First-principles data

- CdO8P2Zn2 in P-1: hybrid DFT (HSE06) theoretical band gap 4.75 eV
- GaNTi3 in Cmcm: DFT (r2SCAN) shear modulus G 114 GPa, elastic modulus 279 GPa